DFT results

We ran r2SCAN+rVV10 on CaY3Te3I2 (space group P3m1, trigonal) and found that its unit-cell volume (18 atoms) is 583.7 Å³ and its volume per atom is 32.43 Å³.
We ran r2SCAN+rVV10 on Au(SeO3)Cl (space group P-1, triclinic) and found that its unit-cell volume is 420.7 Å³ and its number of atoms in the cell is 24.
We ran GGA-PBE on TaVN2 (space group P3m1, trigonal) and found that its unit-cell volume is 95.32 Å³, its number of atoms in the cell is 8 and its volume per atom is 11.91 Å³.
We ran PBE+D3(BJ) on WMoS4 (space group P-6m2, hexagonal) and found that its unit-cell volume (6 atoms) is 104.0 Å³ and its volume per atom is 17.34 Å³.
We ran r²SCAN on Pb5S4Se (space group C2/m, monoclinic) and found that its unit-cell volume is 544.1 Å³ and its number of formula units Z is 2.
We ran r²SCAN on In8ZrRu(BO3)10 (space group P1) and found that its unit-cell volume is 520.5 Å³ and its number of formula units Z is 1.
We ran GGA-PBEsol on TiVSi (space group P4/nmm, tetragonal) and found that its unit-cell volume (6 atoms) is 84.49 Å³.
When Hf2Nb3H (space group I-4m2, tetragonal) is calculated with r²SCAN, the unit-cell volume is 202.8 Å³ and the number of formula units Z is 2.
We ran MS2 on MgPdGa6 (space group P4/mmm, tetragonal) and found that its unit-cell volume (8 atoms) is 143.8 Å³.
When Y2Mo2Co15 (space group R-3m, rhombohedral) is calculated with r²SCAN, the unit-cell volume (hexagonal axes) is 743.3 Å³ and the number of formula units Z is 3.
We ran BLYP on rock salt YAs and found that its unit-cell volume is 207.5 Å³ and its number of atoms in the cell is 8.
We ran optB86b-vdW on Pb(AsF6)F3 (space group C2/c, monoclinic) and found that its unit-cell volume is 1243 Å³, its number of formula units Z is 8 and its volume per atom is 14.12 Å³.
We ran N12 on K2ZnSiTe4 (space group I-42m) and found that its unit-cell volume (16 atoms) is 504.6 Å³.
We ran r2SCAN+rVV10 on AgBiS2 (space group Fd-3m, cubic) and found that its unit-cell volume is 1405 Å³, its number of atoms in the cell is 64 and its volume per atom is 21.96 Å³.
We ran r2SCAN-L on TiPdGe (space group P-62m, hexagonal) and found that its unit-cell volume (Z = 3) is 141.6 Å³ and its volume per atom is 15.74 Å³.
When Au2HgSiSTe3 (space group Cm, monoclinic) is calculated with GGA-PBEsol, the unit-cell volume is 440.6 Å³, the number of formula units Z is 2 and the volume per atom is 27.54 Å³.
We ran GGA-PBE on V9Ge2Si (space group P-4m2) and found that its unit-cell volume (24 atoms) is 320.4 Å³ and its volume per atom is 13.35 Å³.
When LiCaMgSiN3 (space group C2/m, monoclinic) is calculated with r²SCAN, the unit-cell volume is 323.7 Å³, the number of formula units Z is 4 and the volume per atom is 11.56 Å³.
We ran PET-OMat-S (machine-learned potential) on Mg8SeTe7 (space group P3m1) and found that its unit-cell volume is 536.3 Å³ and its number of formula units Z is 1.
We ran PET-OMat-S (machine-learned potential) on Ca3Mg (space group Pm-3m) and found that its unit-cell volume is 144.8 Å³, its number of formula units Z is 1 and its volume per atom is 36.20 Å³.
When NiPd2CuSn4 (space group C2/m, monoclinic) is calculated with r²SCAN, the unit-cell volume (16 atoms) is 302.8 Å³.
We ran GGA-PBEsol on B1 RbBr and found that its unit-cell volume is 323.3 Å³, its number of atoms in the cell is 8 and its volume per atom is 40.41 Å³.
When Li3NbTe4 (space group P-43m, cubic) is calculated with PET-OMAD-S (machine-learned potential), the unit-cell volume is 272.9 Å³, the number of formula units Z is 1 and the volume per atom is 34.11 Å³.
We ran r²SCAN on Ba2SrGe2 (space group P4/mbm, tetragonal) and found that its unit-cell volume is 356.5 Å³, its number of atoms in the cell is 10 and its volume per atom is 35.65 Å³.